Task: estimate the vdW-DF-cx result for InGa3SeS3 (space group P3m1).
Answer: unit cell volume (8 atoms) 187.3 Å³

Task: estimate the r2SCAN+rVV10 result for Br1 Ge1 I1 (space group Pnma).
Answer: unit cell volume 388.8 Å³, number of formula units Z 4 and volume per atom 32.40 Å³

Task: estimate the HSE06 result for Ga4 In1 Sb5 (space group Cmc2$_1$).
Answer: unit cell volume 1202 Å³ and number of formula units Z 4

Task: estimate the r2SCAN result for B1 La1 Ni1 (space group P4/nmm).
Answer: unit cell volume 110.8 Å³ and number of atoms in the cell 6

Q: What does r2SCAN give for Al4C2SeS (space group Pc)?
A: The unit cell volume is 253.8 Å³ and the number of formula units Z is 2.

Task: estimate the r2SCAN result for Heusler Co$_2$ZrSn (space group Fm-3m).
Answer: unit cell volume 245.4 Å³, number of formula units Z 4 and volume per atom 15.34 Å³

Q: What does r2SCAN give for Cu2 Mg1 Zr1 (space group P6$_3$/mmc)?
A: The unit cell volume (8 atoms) is 131.0 Å³ and the volume per atom is 16.37 Å³.

Q: What does r2SCAN+D3(BJ)-ATM give for LiNbO2 (space group P63/mmc)?
A: The unit cell volume (8 atoms) is 75.41 Å³.

Task: estimate the r2SCAN result for Cu4 Si2 Zr3 (space group P-62m).
Answer: unit cell volume 138.4 Å³ and number of formula units Z 1

Task: estimate the MACE-MPA-0 (machine-learned potential) result for Al5 La1 Sr4 (space group P4/mmm).
Answer: unit cell volume (Z = 1) 296.3 Å³ and volume per atom 29.63 Å³

Task: estimate the LDA result for Ge3 S2 Sn1 Te2 (space group P4/mmm).
Answer: unit cell volume 189.4 Å³ and number of formula units Z 1

Task: estimate the MACE-MPA-0 (machine-learned potential) result for Sn4Te5 (space group I4/m).
Answer: unit cell volume 599.4 Å³, number of atoms in the cell 18 and volume per atom 33.30 Å³

Task: estimate the SevenNet-l3i5 (machine-learned potential) result for rock salt ZnO.
Answer: unit cell volume 81.63 Å³ and number of formula units Z 4

Task: estimate the HSE06 result for Ge2 Si2 Sn1 (space group Cm).
Answer: unit cell volume 475.8 Å³ and number of formula units Z 4

Task: estimate the PET-OMat-S (machine-learned potential) result for Co4 Nb1 Ru1 (space group F-43m).
Answer: unit cell volume 298.6 Å³, number of atoms in the cell 24 and volume per atom 12.44 Å³

Task: estimate the PBE+D3(BJ) result for As1 In2 P2 Sc1 (space group P-6m2).
Answer: unit cell volume (Z = 1) 163.0 Å³

Q: What does vdW-DF3-opt2 give for LaOBr (space group P4/nmm)?
A: The unit cell volume is 126.4 Å³, the number of formula units Z is 2 and the volume per atom is 21.06 Å³.

Q: What does LDA give for c-BP?
A: The unit cell volume (8 atoms) is 90.13 Å³.

Task: estimate the PBEsol result for Ga1 O6 S1 Sb1 (space group P312).
Answer: unit cell volume 98.18 Å³ and number of atoms in the cell 9

Q: What does r2SCAN give for Au4 In1 Sb3 (space group Cmmm)?
A: The unit cell volume (Z = 2) is 368.3 Å³.

Task: estimate the r2SCAN result for RhCo6 (space group C2/m).
Answer: unit cell volume 159.9 Å³, number of atoms in the cell 14 and volume per atom 11.42 Å³

Task: estimate the r2SCAN result for C3 Ta2 W1 (space group P6$_3$/mmc).
Answer: unit cell volume (12 atoms) 129.7 Å³

Task: estimate the HSE06 result for Mg2Hg4Te3Se3 (space group P1).
Answer: unit cell volume (Z = 1) 378.4 Å³

Q: What does r2SCAN give for Al3 Ir1 Re1 (space group Cmcm)?
A: The unit cell volume is 277.2 Å³ and the number of formula units Z is 4.